Simulation summary

Task: estimate the r²SCAN result for K3ZnNO3Cl4 [Pnma].
Answer: specific heat capacity at constant volume cV (T = 298 K) 0.648 J/(g K)

Q: What does r²SCAN give for Ag2SiP2 [I-42d]?
A: The specific heat capacity at constant volume cV (T = 298 K) is 0.360 J/(g K).

Q: What does r²SCAN give for AlGeP [P3m1]?
A: The specific heat capacity at constant volume cV (T = 298 K) is 0.491 J/(g K).

Q: What does r2SCAN+rVV10 give for Nb3SeI3Br4 [P3m1]?
A: The specific heat capacity at constant volume cV (T = 298 K) is 0.247 J/(g K).

Q: What does r2SCAN+U give for Lu2CoS2O14Te2 [P-1]?
A: The specific heat capacity at constant volume cV (T = 298 K) is 0.388 J/(g K).

Q: What does r2SCAN+rVV10 give for CuK3S2 [R-3c]?
A: The specific heat capacity at constant volume cV (T = 298 K) is 0.578 J/(g K).

Task: estimate the r2SCAN+U result for Co2As2O7 [Cm].
Answer: specific heat capacity at constant volume cV (T = 298 K) 0.533 J/(g K)

Task: estimate the r²SCAN result for RbCO2N4 [C2/c].
Answer: specific heat capacity at constant volume cV (T = 298 K) 0.616 J/(g K)

Task: estimate the r2SCAN+rVV10 result for NbOF3 [Cmcm].
Answer: specific heat capacity at constant volume cV (T = 298 K) 0.598 J/(g K)

Task: estimate the r²SCAN result for AuCuF4 [P-1].
Answer: specific heat capacity at constant volume cV (T = 298 K) 0.389 J/(g K)

Task: estimate the r²SCAN result for CrYO4F [C2/m].
Answer: specific heat capacity at constant volume cV (T = 298 K) 0.583 J/(g K)

Q: What does r²SCAN give for LiAsSe2 [Cc]?
A: The specific heat capacity at constant volume cV (T = 298 K) is 0.394 J/(g K).

Q: What does r2SCAN+U give for PdMn2Cs4F12 [I41/amd]?
A: The specific heat capacity at constant volume cV (T = 298 K) is 0.427 J/(g K).

Q: What does r²SCAN give for CuAu-ordered AlCuS2?
A: The specific heat capacity at constant volume cV (T = 298 K) is 0.558 J/(g K).

Task: estimate the r2SCAN+U result for Ni5Ba6O15 [R32].
Answer: specific heat capacity at constant volume cV (T = 298 K) 0.379 J/(g K)

Task: estimate the r²SCAN result for Ti2Lu2O7 [C2/m].
Answer: specific heat capacity at constant volume cV (T = 298 K) 0.373 J/(g K)

Q: What does r²SCAN give for half-Heusler HfPdSn [F-43m]?
A: The specific heat capacity at constant volume cV (T = 298 K) is 0.178 J/(g K).

Q: What does r2SCAN+rVV10 give for Al2BaTe4 [P4/nbm]?
A: The specific heat capacity at constant volume cV (T = 298 K) is 0.235 J/(g K).

Q: What does r²SCAN give for Zn2SnSiN4 [I-4]?
A: The specific heat capacity at constant volume cV (T = 298 K) is 0.415 J/(g K).

Task: estimate the r²SCAN result for BaZn2As2O8 [R-3].
Answer: specific heat capacity at constant volume cV (T = 298 K) 0.451 J/(g K)

Task: estimate the r2SCAN+U result for Cr2Ba2CsF11 [I4/mmm].
Answer: specific heat capacity at constant volume cV (T = 298 K) 0.474 J/(g K)

Q: What does r2SCAN+rVV10 give for AgDyTe2 [P-421m]?
A: The specific heat capacity at constant volume cV (T = 298 K) is 0.186 J/(g K).

Task: estimate the r²SCAN result for sinhalite (AlMgBO4).
Answer: specific heat capacity at constant volume cV (T = 298 K) 0.822 J/(g K)

Task: estimate the r²SCAN result for MgBiBaF7 [P21/c].
Answer: specific heat capacity at constant volume cV (T = 298 K) 0.436 J/(g K)

Q: What does r²SCAN give for Li4Ca3Si2N6 [C2/m]?
A: The specific heat capacity at constant volume cV (T = 298 K) is 0.902 J/(g K).

Task: estimate the r2SCAN+U result for NiLa4LiO8 [Cmmm].
Answer: specific heat capacity at constant volume cV (T = 298 K) 0.383 J/(g K)

Task: estimate the r2SCAN+rVV10 result for SnBaS2 [P21/c].
Answer: specific heat capacity at constant volume cV (T = 298 K) 0.295 J/(g K)

Q: What does r²SCAN give for pseudobrookite-type TiAl2O5?
A: The specific heat capacity at constant volume cV (T = 298 K) is 0.739 J/(g K).

Q: What does r²SCAN give for BaZn2P2O8 [P21/c]?
A: The specific heat capacity at constant volume cV (T = 298 K) is 0.486 J/(g K).